DFT results

Cs₂TiSe₃ in Cmcm, no. 63 | r²SCAN+rVV10 shifted to the HSE06 gap | calculated onset–gap separation (E_onset − E_gap) 0.00 eV | direct absorption onset at α = 10 μm⁻¹ 1.82 eV | ideal solar conversion efficiency of a 0.5 micron thick PV cell without phonon-assisted absorption 27.8 %